DFT results

Formula; Symmetry; Method; Result
tetragonal Co4NiIr4; No. 139; r2SCAN; "N(EF) with SOC 0.98 per eV per atom; cohesive energy per atom with spin-orbit coupling (SOC) 5.37 eV/atom"
ScZrIr2Ga4; Amm2; r2SCAN; N(EF) with SOC 0.54 per eV per atom
cubic UMn2; No. 227; r2SCAN; N(EF) with SOC 1.10 per eV per atom
hexagonal BaTh2P3; No. 194; r2SCAN+rVV10; N(EF) with SOC 0.32 per eV per atom
U4Os7Ge6; Im-3m; r2SCAN; N(EF) with SOC 1.08 per eV per atom
WFe22B6; F-43m; r2SCAN; "N(EF) with SOC 0.56 per eV per atom; cohesive energy per atom with spin-orbit coupling (SOC) 5.15 eV/atom"
tetragonal ordered Hf0.75Zr0.25Pt3; No. 123; r2SCAN; "N(EF) with SOC 0.05 per eV per atom; cohesive energy per atom with spin-orbit coupling (SOC) 6.45 eV/atom"
BaCaPt10; Pmmm; r2SCAN; N(EF) with SOC 0.53 per eV per atom
NbCoRuPt; Pmmm; r2SCAN; "N(EF) with SOC 0.50 per eV per atom; cohesive energy per atom with spin-orbit coupling (SOC) 5.94 eV/atom"
tetragonal Mg4NiIr; No. 123; r2SCAN; "N(EF) with SOC 0.36 per eV per atom; cohesive energy per atom with spin-orbit coupling (SOC) 3.16 eV/atom"
tetragonal Hf3CrNi12; No. 123; r2SCAN; "N(EF) with SOC 0.48 per eV per atom; cohesive energy per atom with spin-orbit coupling (SOC) 5.11 eV/atom"
LaMgAgAu; F-43m; r2SCAN; N(EF) with SOC 0.85 per eV per atom